Within PET-OMAD-S (machine-learned potential), TiReMoS₃Se₃ (space group Cm) (remark: doubtful: it includes the strain energy of another functional's geometry) is found to have a formation energy referenced to the Cm phases of TiMo₂S₃Se₃ and TiRe₂S₃Se₃ of -21.41 meV per atom.